DFT results

r²SCAN gives Rh2MnAl [P4/mmm] a formation enthalpy of -0.83 eV/atom. r2SCAN+rVV10 gives S₃Sr [Aea2, orthorhombic] a formation enthalpy of -1.22 eV/atom.